| Crystal | Functional | Conduction band offset (Al0.625In0.375Sb relative to Al0.5In0.5Sb) [eV] | Valence band offset (Al0.5In0.5Sb relative to Al0.625In0.375Sb) [eV] | Theoretical band gap of Al0.5In0.5Sb [eV] | Theoretical band gap of Al0.625In0.375Sb [eV] |
|---|---|---|---|---|---|
| Al0.5In0.5Sb/Al0.625In0.375Sb heterostructure, pseudomorphic on Al0.625In0.375Sb(110) | HSE06 + spin-orbit coupling | 0.106 | 0.083 | 1.036 | 1.226 |